DFT results

GW (G₀W₀@r2SCAN) predicts that ordered AlSb0.5As0.5 (P-4m2, no. 115) has a calculated band gap of 1.62 eV.

r2SCAN gives Ca2PdAl3 (P63/mmc, no. 194) a unscreened plasma energy of free electrons of 3.84 eV, a least unscreened plasma energy over polarisations of 3.46 eV, a lowest plasmon of 13.46 eV, a plasmonic quality −ε1/ε2 at 633 nm of 0.30, a sunlight absorbed by an opaque piece of 40 % and a daylight through a 10 nm film of 28 %.

HSE06 gives NaBiS2 (R3m, no. 160) a volume of 24.4 Å³/atom.

r2SCAN+rVV10 predicts that a (20-21)-oriented surface of MAX-phase Ti2GeC has a surface energy of 2.26 J/m2.

r2SCAN predicts that Sc7Au2Te2 (Imm2) has a mean Bader basin volume (Sc) of 14.2 Å³, a mean Bader basin volume (Au) of 39.3 Å³ and a mean Bader basin volume (Te) of 37.9 Å³.

r2SCAN+rVV10 predicts that the P42/mnm Ti2N (110)/P-3m1 Er2O2Se (01-11) interface has a shortest distance across of 2.02 Å and an interface dipole of 0.77 eV.

r2SCAN gives a crystalline IrNb/HfO2 gate stack, with 2 O/nm² at the interface (remark: a learned potential made the glass; this method failed its lab check) an effective work function of 4.314 eV.

r2SCAN predicts that Ta2NiPd6 (P42/mnm, no. 136) has an interband ε2 (0.5 eV) of 63, an interband ε2 (0.75 eV) of 45, an interband ε2 (1 eV) of 41, an interband ε2 (1.25 eV) of 29, an interband ε2 (1.5 eV) of 31 and an interband ε2 (2 eV) of 27.

r2SCAN+rVV10 with HSE06 band edges gives a film of Fm-3m CaO (100) on P-3m1 La2O2Se (0001) a valence offset (film less substrate) of -1.29 eV and a conduction offset (film less substrate) of 0.760 eV.

r2SCAN+U predicts that Ba2AcUO6 (P21/c) has a mean electron mass of 2.20 m_e.

r2SCAN gives AgBSe2 (I-42d) an electron mass (in the ab plane) of 0.31 m_e and an electron mass (along c) of 0.25 m_e.

r2SCAN+U gives LaCrO3 (R-3c) (at 300 K) a cubic forces at classical thermal displacements percent of harmonic of 14, a four phonon percent of heat carrying phonons scattering of 17 and a tunnelling percent of conductivity of 10.

HSE06 predicts that the O_N–V_N complex in wurtzite AlN (remark: O_N–v_N(+4) may not be converged; shallow levels aren't counted) has a highest stable charge of 4 e.

r2SCAN predicts that Ba4InIrO8 (Cmmm, no. 65) has a vibrational free energy (50 K) of 48 meV/atom, a vibrational free energy (100 K) of 45 meV/atom, a vibrational free energy (200 K) of 30 meV/atom, a vibrational free energy (298 K) of 5 meV/atom, a vibrational free energy (600 K) of -108 meV/atom and a vibrational free energy (1000 K) of -316 meV/atom.

r2SCAN+U+rVV10 gives TlPbVBr6 (P312) an energy above hull of 63 meV/atom, a density of 5.07 g/cm³ and a formation energy with spin-orbit coupling of -0.926 eV/atom.

PBEsol predicts that CoNi4Ir7 (Cmmm, no. 65) has a density of states within about 0.4 eV of the Fermi level of 1.348 states/eV per atom.

rev-vdW-DF2 gives PBr2 (P-1, no. 2) an energy of formation of -0.51 eV/atom.

r2SCAN gives La2Pt4Al5 (Fmmm, no. 69) a bulk modulus of 124 GPa.

PBEsol gives Ta8Cu (I4/mmm, no. 139) a volume of 17.1 Å³/atom.

r2SCAN gives DyZn2 (Imma, no. 74) a rms displacement at 298 K (Dy, a) of 0.092 Å, a rms displacement at 298 K (Dy, b) of 0.084 Å, a rms displacement at 298 K (Dy, c) of 0.096 Å, a rms displacement at 298 K (Zn, a) of 0.085 Å, a rms displacement at 298 K (Zn, b) of 0.113 Å and a rms displacement at 298 K (Zn, c) of 0.087 Å.

r2SCAN + SOC predicts that CuB2C8N8 (C2/m, no. 12) has an orbital moments (spins along b, Cu) of 0.027 μB and an orbital moments (spins along [0.38 0 1], Cu) of 0.027 μB.

r2SCAN+rVV10 with HSE06 band edges predicts that Fm-3m PbTe(100) on I4/mmm Ba2ZrO4(001) has a valence offset (film less substrate) of 1.96 eV.

r2SCAN+rVV10 gives As5Se23Si16Te56 glass (remark: a learned potential made the glass) a density of 4.745 g/cm³, a Young's modulus of 16.274 GPa, a mean coordination of 2.483, a mean bond length of 2.565 Å and a formation energy of -0.060 eV/atom.

r2SCAN predicts that PdAu4 (C2/m) (remark: elastically unstable) has an elastic constant (C11) of 238 GPa, an elastic constant (C12) of 119 GPa, an elastic constant (C13) of 133 GPa, an elastic constant (C22) of 232 GPa, an elastic constant (C23) of 107 GPa and an elastic constant (C33) of 238 GPa.